{"compound": "Ga6AlN7", "space_group": "I-4m2", "method": "GFN1-xTB (tight binding)", "elastic constant C44 [GPa]": 69.11, "Poisson's ratio (Hill average)": 0.267, "Vickers hardness (empirical estimate) [GPa]": 8.163, "longitudinal speed of sound in a polycrystal [km/s]": 5.814, "transverse speed of sound in a polycrystal [km/s]": 3.280, "elastic Debye temperature [K]": 464.1}